Computed values

Calculations on AgNi5Te8 [F-43m] with DFT (r2SCAN) yield an electronic DOS at the Fermi energy of 0.62 per eV per atom. Calculations on Sc6Si2TeSe3 [C2/m] with DFT (r2SCAN) yield an electronic DOS at the Fermi energy of 0.33 per eV per atom. With DFT (r2SCAN), we obtain for Al1 In2 Y3 [P4/mmm] an electronic DOS at the Fermi energy of 0.43 per eV per atom. With DFT (r2SCAN), we obtain for Ce1 Pt2 Y1 [Amm2] an electronic DOS at the Fermi energy of 0.92 per eV per atom. With DFT (r2SCAN), we obtain for Cr1 Li2 Se4 U1 [P2/m] an electronic DOS at the Fermi energy of 0.25 per eV per atom. Calculations on Ba1 In2 Rh1 Zn1 [P4/mmm] with DFT (r2SCAN) yield an electronic DOS at the Fermi energy of 0.67 per eV per atom. With DFT (r2SCAN), we obtain for Gd2Re2C3 [C2/m] an electronic DOS at the Fermi energy of 0.35 per eV per atom. Calculations on Ac1 Cr1 O6 Os1 [P312] with r²SCAN+U yield an electronic DOS at the Fermi energy of 0.079 per eV per atom. Calculations on W3Co3N [Fd-3m] with DFT (r2SCAN) yield an electronic DOS at the Fermi energy of 0.58 per eV per atom. Calculations on Ir1 Sc1 Zn1 [P-62m] with DFT (r2SCAN) yield an electronic DOS at the Fermi energy of 0.60 per eV per atom. Calculations on Au1 Ni1 Sn1 [Pnma] with DFT (r2SCAN) yield an electronic DOS at the Fermi energy of 0.43 per eV per atom. Calculations on Bi3 Pd4 Sr2 [Cmce] with DFT (r2SCAN) yield an electronic DOS at the Fermi energy of 0.33 per eV per atom. With DFT (r2SCAN), we obtain for La2Cu2SnGe [P-6m2] an electronic DOS at the Fermi energy of 0.25 per eV per atom. Calculations on Cr2Ni3Rh3 [Pmmm] with DFT (r2SCAN) yield an electronic DOS at the Fermi energy of 0.88 per eV per atom. Calculations on La3 N1 Sb1 [P63/mmc] with r²SCAN+rVV10 yield an electronic DOS at the Fermi energy of 0.60 per eV per atom. Calculations on Sc8ZnC4 [C2/m] with DFT (r2SCAN) yield an electronic DOS at the Fermi energy of 0.49 per eV per atom. With DFT (r2SCAN), we obtain for Au1 Mn2 Pd9 [P4/mmm] an electronic DOS at the Fermi energy of 0.83 per eV per atom. Calculations on Ge4 Ni6 Sr1 [P-6m2] with DFT (r2SCAN) yield an electronic DOS at the Fermi energy of 0.49 per eV per atom. Calculations on As2 Ca1 Ni2 Zr1 [P63/mmc] with DFT (r2SCAN) yield an electronic DOS at the Fermi energy of 0.36 per eV per atom. Calculations on Ca3 Pt2 [P-3m1] with DFT (r2SCAN) yield an electronic DOS at the Fermi energy of 0.36 per eV per atom. With DFT (r2SCAN), we obtain for Au2 Sc1 Zr1 [P4/mmm] an electronic DOS at the Fermi energy of 0.93 per eV per atom. With DFT (r2SCAN), we obtain for Ba8Pt2Au3 [C2/m] an electronic DOS at the Fermi energy of 0.72 per eV per atom. With DFT (r2SCAN), we obtain for Ag1 Pd2 Pt1 Sc4 [R-3m] an electronic DOS at the Fermi energy of 0.57 per eV per atom. With DFT (r2SCAN), we obtain for CoPd2S4 [Imma] an electronic DOS at the Fermi energy of 0.46 per eV per atom. Calculations on Pd1 Sb3 Sr2 [Pmm2] with r²SCAN+rVV10 yield an electronic DOS at the Fermi energy of 0.32 per eV per atom. With DFT (r2SCAN), we obtain for Fe1 La2 Sn2 [C2/m] an electronic DOS at the Fermi energy of 0.47 per eV per atom. With DFT (r2SCAN), we obtain for Ge1 La1 Zn3 [Cmcm] an electronic DOS at the Fermi energy of 0.30 per eV per atom. With DFT (r2SCAN), we obtain for Ge4 La2 Nb1 Pt3 [P-4m2] an electronic DOS at the Fermi energy of 0.36 per eV per atom. Calculations on Ni1 Np1 Rb1 S3 [P21/m] with r²SCAN+rVV10 yield an electronic DOS at the Fermi energy of 0.23 per eV per atom. With r²SCAN+U, we obtain for Na4LiCe3O8 [R-3m] an electronic DOS at the Fermi energy of 0.51 per eV per atom. Calculations on LaPdAgGe2 [I-4m2] with DFT (r2SCAN) yield an electronic DOS at the Fermi energy of 0.36 per eV per atom. Calculations on Cu2 Ni7 Rh2 [P-1] with DFT (r2SCAN) yield an electronic DOS at the Fermi energy of 0.96 per eV per atom.